Calculated properties

CaLaCuSe$_{3}$ (space group #63) by r²SCAN+rVV10 -> electric field gradient V$_{zz}$ at Ca -1.72 ×10²¹ V/m², calcium electric field gradient (EFG) asymmetry parameter 0.27, Ca quadrupolar coupling magnitude 1.70 MHz, highest NQR transition frequency for Ca 0.361 MHz, electric field gradient V$_{zz}$ at La 3.55 ×10²¹ V/m², lanthanum electric field gradient (EFG) asymmetry parameter 0.54
TaWRh4Ni2 (space group Cm), 2 + 2 superlattice by DFT-r2SCAN -> atomic volume 13.5 A^3/atom
RhCuAl (space group #164) by r²SCAN+SOC -> mean density of states in a window of roughly ±0.2 eV centred on E$_{F}$ 0.468 states/eV per atom
YGaO$_{3}$ (space group #15) by DFT-r2SCAN -> rms vibrational amplitude of Y in the a direction at 298 K 0.089 angstrom, rms vibrational amplitude of Y in the b direction at 298 K 0.074 angstrom, r.m.s. amplitude of thermal vibration of Y along the c-axis at T = 298 K 0.067 angstrom, rms vibrational amplitude of Ga in the a direction at 298 K 0.067 angstrom, rms vibrational amplitude of Ga in the b direction at 298 K 0.077 angstrom, r.m.s. amplitude of thermal vibration of Ga along the c-axis at T = 298 K 0.070 angstrom
La$_{3}$CuSiSe$_{7}$ (space group #173) by r²SCAN+rVV10 -> mean La on-site force constant 108 N/m, mean Cu on-site force constant 87 N/m, mean Si on-site force constant 246 N/m, mean Se on-site force constant 115 N/m
Zr$_{2}$CrNi$_{9}$ (space group #123) by DFT-r2SCAN -> real part ε$_{1}$ of the complex permittivity for 633 nm light 3.5, imaginary part of the dielectric function at 633 nm 40
La$_{2}$PdZrS$_{5}$ (space group #36) by DFT-HSE06 -> calculated minimum vertical gap between the valence and conduction bands 0.22 eV, calculated band gap in the presence of spin-orbit coupling 0.24 eV, calculated minimum vertical band gap in the presence of SOC 0.24 eV
NaCl-type tin selenide, substitutional Ir impurity at the Sn site (Ir$_{Sn}$), 1 of 16 replaced by PBEsol+SOC (remark: doubtful) -> cell spin magnetic moment 0.903 Bohr magnetons, maximum local spin moment 0.274 Bohr magnetons
(Al$_{x}$Co$_{1-x}$)$_{2}$O$_{3}$ (x = 0.875) (space group #167), substitutionally disordered alloy by DFT-r2SCAN -> average Al–O nearest-neighbor distance 1.91 angstrom, average Co–O nearest-neighbor distance 1.92 angstrom
TiW$_{2}$Ni (space group #11) by DFT-r2SCAN -> ρ 13.51 g cm⁻³, formation energy with respect to competing phases 24 meV atom⁻¹, cohesive energy per atom 6.51 eV per atom, N(E$_{F}$) 0.45 per eV per atom
Mg$_{2}$Ga$_{2}$Al$_{3}$ (space group #65) by DFT-r2SCAN -> volume-specific absorption cross-section σ$_{abs}$/V of a small sphere in H₂O (400–700 nm) 5.0 μm²/μm³, volume-specific absorption cross-section σ$_{abs}$/V of a small sphere in H₂O (700–1350 nm) 1.3 μm²/μm³
Y$_{4}$PtAl (space group #216) by DFT-r2SCAN -> ρ 6.08 g cm⁻³, formation energy with respect to competing phases -9 meV atom⁻¹, cohesive energy per atom 4.97 eV per atom, N(E$_{F}$) 0.92 per eV per atom